* Pd₄Sc₃Y₂Si₆ [#71]: DFT (r2SCAN) mean imaginary dielectric constant ε₂ due to interband transitions at wavelengths of 800 to 2500 nm 24
* RbTlCuBr4 [P-1]: r²SCAN+rVV10 shifted to the HSE06 gap calculated energy difference ΔE (absorption onset minus band gap) 0.13 eV, direct absorption onset at α = 10 μm⁻¹ 1.73 eV, ideal PCE at 0.5 μm absorber thickness (direct transitions only) 26.5 %
* Y2SbO2 [I4/mmm]: DFT-LDA density of electronic states g(E) within roughly 0.2 eV on either side of the Fermi level 0.128 states/eV per atom, modulus of rigidity (Hill average) 42.39 GPa, Hill Young's modulus EH 109.5 GPa, C11 167.7 GPa, C12 74.83 GPa, C13 43.96 GPa
* Pb₂V [#180]: DFT (r2SCAN) (remark: not the ground state) E_f 0.41 eV atom⁻¹
* type-I clathrate Cu₃Ba₄Ge₂₀: HSE06+D3 E_f -0.33 eV atom⁻¹
* zinc-blende ZnS [#216], complex of the H interstitial and Cl on the S site: hybrid DFT (HSE06) (remark: Cl_S–H_i(+2) is lower with its parts further apart; shallow levels aren't counted) most positive stable charge state 2 e
* Cu₄YCaSi₄ [#123], (103) face: BEEF-vdW, on RPBE's structures H adsorption energy (BEEF-vdW) -0.28 eV, S adsorption energy (BEEF-vdW) -2.12 eV, E_ads(H) − E_ads(S) (BEEF-vdW) 1.84 eV
* Mn₄LiO₈ [#19]: r²SCAN+U Li rms displacement from equilibrium along a, ⟨u_a²⟩^(1/2), at 298 K 0.101 Å, u_rms(Li) along b at 298 K 0.100 Å, 298 K rms displacement ⟨u_c²⟩^(1/2) of lithium atoms 0.102 Å, Mn rms displacement from equilibrium along a, ⟨u_a²⟩^(1/2), at 298 K 0.061 Å, u_rms(Mn) along b at 298 K 0.061 Å, 298 K rms displacement ⟨u_c²⟩^(1/2) of manganese atoms 0.062 Å